Simulation summary

Formula; Space group; Theory; Density [g/cm³]; Energy above competing phases [meV/atom]; Cohesive energy [eV/atom]; experiment
NaNbO3; P63/mmc; r2SCAN meta-GGA; 3.98; 204; 5.74; NaNbO3 (orthorhombic, Pbcm): density = 4.55 g/cm³